When Ag2Cu2F7 [Cm] is calculated with r2SCAN+U, the formation energy from the elements is -1.50 eV/atom.